DFT results

When Ta2Pd3Se8 [Pbam, No. 55] is calculated with strained cells' levels (r²SCAN, without spin-orbit coupling), the hole deformation potential is 1.6 eV.
When hexagonal antiperovskite Ba3SbN is calculated with strained cells' levels (r²SCAN, without spin-orbit coupling), the hole deformation potential is 1.9 eV.
When Y3InTe6 [Cmc21, No. 36] (temperature: 900, bands: hse06, carriers: holes, doping: 19) is calculated with strained cells' levels (r²SCAN, without spin-orbit coupling), the hole deformation potential is 2.6 eV.